DFT results

formula	case	theory	remark	charge-state transition level (+1/-1) referenced to the VBM [eV]	charge-state transition level (+1/-1) under the CBM [eV]
a-O-Y (40 at.% Y, balance O)	niobium substituting for yttrium, mean across sites	HSE06	this method failed its lab check; a learned potential made the glass	4.45	0.75